Computed values

According to EV93, HfTiBr6 [P-31m] (remark: doubtful: the k-mesh, or the interpolation on it, may be too coarse; another spin order may be lower) has a total spin moment of 0.57 μB per formula unit.
At the hybrid DFT (HSE06) level, TlCuZrSe3 [Cmcm] shows a total spin moment of 0.00 μB per formula unit.
At the DFT (r2SCAN) level, cubic perovskite LaAlO3 shows a total spin moment of 0.00 μB per formula unit.
According to DFT-PBE, B2 CoFe [Pm-3m] has a total spin moment of 4.54 μB per formula unit.
According to PBE+U, Bi3CoO6 [P1] has a total spin moment of 0.00 μB per formula unit.
At the r2SCAN+rVV10 level, Eu3Bi2S4F4 [I4/mmm] shows a total spin moment of 20.35 μB per formula unit.
According to DFT (r2SCAN), Ni2CuB [Cmcm] has a total spin moment of 0.00 μB per formula unit.
At the DFT (r2SCAN) level, Sr3IrO6 [C2/m] (remark: another spin order may be lower) shows a total spin moment of 3.0 μB per formula unit.
According to DFT-PBE, Ru2Co5Ni [P4/mmm] (remark: another spin order may be lower) has a total spin moment of 6.41 μB per formula unit.
At the r2SCAN+rVV10 level, InSiSe3 [R-3] shows a total spin moment of 0.00 μB per formula unit.
According to r2SCAN+U, CaMnGe2O6 [C2/c] has a total spin moment of 0.00 μB per formula unit.
According to r2SCAN+rVV10, LiGaSe2 [P41212] has a total spin moment of 0.00 μB per formula unit.
At the DFT (r2SCAN) level, SrGePN3 [Pnma] shows a total spin moment of 0.00 μB per formula unit.
According to r2SCAN+rVV10, Na2Zn(SeO4)2·2H2O [P-1] has a total spin moment of 0.00 μB per formula unit.
According to DFT (r2SCAN), Sr2Co4GaSi3 [P4mm] has a total spin moment of 0.00 μB per formula unit.
According to DFT (r2SCAN), EuV2PoO8 [I-4m2] has a total spin moment of 7.00 μB per formula unit.
According to r2SCAN+rVV10, BaSr3Ti4O12 [P4/mmm] has a total spin moment of 0.00 μB per formula unit.
At the HSE06+D3 level, CdZn4Se5 [I-4m2] shows a total spin moment of 0.00 μB per formula unit.
According to DFT (r2SCAN), RbKFe2O4 [C2221] has a total spin moment of 0.00 μB per formula unit.
At the hybrid DFT (HSE06) level, Ba2ZnTeO6 [Fm-3m] shows a total spin moment of 0.00 μB per formula unit.
According to PBEsol+SOC, FeRh4CuGa2 [P4/mmm] has a total spin moment of 4.54 μB per formula unit.
At the r2SCAN+rVV10 level, MgHgSi2P4 [I-4] shows a total spin moment of 0.00 μB per formula unit.
According to r2SCAN+rVV10, Ta2V3Ru [R-3m] has a total spin moment of 0.00 μB per formula unit.
According to DFT (r2SCAN), Li2PdSb [Fm-3m] has a total spin moment of 0.00 μB per formula unit.
At the v2-sregTM level, HfFe4Zn [F-43m] shows a total spin moment of 5.96 μB per formula unit.
According to DFT (r2SCAN), Ag5Au3 [Cmmm] has a total spin moment of 0.00 μB per formula unit.
According to r2SCAN+rVV10, Mn3PdO8·4H2O [P-1] has a total spin moment of 0.00 μB per formula unit.
According to DFT (r2SCAN), RaAcAu3Pb [P3m1] has a total spin moment of 0.00 μB per formula unit.
At the DFT (r2SCAN) level, La2AlGe2 [Immm] shows a total spin moment of 0.62 μB per formula unit.
At the r2SCAN+rVV10 level, Sr3SbN [P63/mmc] shows a total spin moment of 0.00 μB per formula unit.
According to DFT-PBEsol, Ac2CoN2 [I4/mmm] has a total spin moment of 1.31 μB per formula unit.
According to hybrid DFT (HSE06), PdThOTe [P4/nmm] has a total spin moment of 0.00 μB per formula unit.